{"formula": "Br8 Ga1 Np1 Sn2", "sg": "P2/m", "xc": "r2SCAN+rVV10", "unit-cell volume (12 atoms) [Å³]": 416.8, "volume per atom [Å³]": 34.73}
{"formula": "Mg1 Zn8", "sg": "I4/mmm", "xc": "r²SCAN", "volume of the conventional unit cell [Å³]": 268.0, "number of atoms in the cell": 18}